Computed values

tetragonal Li4Am(BO3)2 (space group No. 136) by r²SCAN => hole mass (along c) 30 m_e
rhombohedral KBH4 (space group No. 166) by r²SCAN => hole mass (in the ab plane) 4.4 m_e, hole mass (along c) 6.6 m_e
monoclinic K2Cd3O4 (space group No. 15) by r²SCAN => hole mass (along b) 2.1 m_e, hole mass (along c) 3.5 m_e, hole mass (normal to the bc plane) 9.1 m_e
monoclinic Ti2CoRhAs2 (space group No. 6) by r²SCAN => hole mass (along b) 0.70 m_e, hole mass (at 4° from a) 1.1 m_e, hole mass (at 4° from the normal to the ab plane) 8.0 m_e
rhombohedral Ba2UVO6 (space group No. 166) by r2SCAN+U => hole mass (in the ab plane) 2.2 m_e, hole mass (along c) 1.9 m_e
orthorhombic RbLuMnSe3 (space group No. 63) by r2SCAN+rVV10 => hole mass (along b) 1.1 m_e, hole mass (along c) 4.5 m_e, hole mass (along a) 8.8 m_e
Cd2PtPuO6 (space group C2/m) by r²SCAN => hole mass (along b) 1.4 m_e, hole mass (along c) 2.2 m_e
Ac3Mg2VO9 (space group P-3m1) by r²SCAN => hole mass (in the ab plane) 1.4 m_e, hole mass (along c) 8.3 m_e